We ran PET-MAD-S 1.6+D3(BJ) (machine-learned potential) on rhombohedral P₂S₆Ti [R3] and found that its volume of the conventional unit cell (hexagonal axes) is 595.1 Å³, its number of formula units Z is 3 and its volume per atom is 22.04 Å³. We ran DFT (PBEsol) on Ba3Ti2SnO9 [Pmm2] and found that its volume of the conventional unit cell (15 atoms) is 197.3 Å³.